{"compound": "TiPdSi", "space_group": "No. 62", "method": "r2SCAN", "Bader volume averaged over Ti sites [Å^3]": 10.4, "Bader volume averaged over Pd sites [Å^3]": 18.1, "Bader volume averaged over Si sites [Å^3]": 15.5}